| Formula | Space group | Functional | Remark | Result |
|---|---|---|---|---|
| monoclinic Ge$_{4}$Bi$_{3}$SbTe$_{10}$ | Pm, no. 6 | PET-OMat-S (machine-learned potential) | - | volume of the unit cell 607.0 Å³; number of formula units Z 1 |
| monoclinic Ba$_{6}$Se$_{4}$S | C2/m, no. 12 | r²SCAN | - | cell volume (Z = 2) 862.6 Å³ |
| hexagonal GaIn$_{2}$ | P$\bar{6}$2m, no. 189 | r²SCAN | - | volume of the unit cell (9 atoms) 214.5 Å³ |
| rhombohedral Nb$_{5}$Hf$_{2}$ | R$\bar{3}$m, no. 166 | SevenNet-l3i5 (machine-learned potential) | doubtful: it relaxed to a cell whose proportions differ from the given one's by over 8% | cell volume V (hexagonal axes, 21 atoms) 408.3 Å³ |
| monoclinic Sn$_{3}$ZrS$_{8}$ | C2/m, no. 12 | MACE-MPA-0+D3(BJ) (machine-learned potential) | - | conventional cell volume (24 atoms) 531.7 Å³; volume per atom 22.15 Å³ |
| monoclinic Al$_{2}$AgCuMg$_{2}$ | C2/m, no. 12 | SevenNet-0 (machine-learned potential) | - | volume of the conventional unit cell (Z = 2) 206.7 Å³; volume per atom 17.22 Å³ |
| monoclinic CrP$_{4}$ | C2/c, no. 15 | MS0 | - | unit cell volume (Z = 4) 297.2 Å³ |
| orthorhombic WNbKO$_{6}$ | Imma, no. 74 | r²SCAN | - | cell volume V 555.1 Å³; number of formula units Z 4 |
| rhombohedral Bi | - | PBE | - | conventional cell volume (hexagonal axes, 6 atoms) 221.1 Å³ |
| monoclinic SnGe | C2/m, no. 12 | r²SCAN | - | volume of the conventional unit cell (16 atoms) 459.6 Å³; volume per atom 28.73 Å³ |
| orthorhombic CuTa$_{2}$ | Fmmm, no. 69 | vdW-DF3-opt1 | - | unit-cell volume (12 atoms) 188.2 Å³; volume per atom 15.69 Å³ |
| LiBeSb | F-43m | r²SCAN | - | unit cell volume 203.5 Å³; number of atoms in the cell 12; volume per atom 16.96 Å³ |